DFT results

Ru2Si (Pnma) was studied in r²SCAN, where its cell volume per atom equals 13.0 A^3/atom.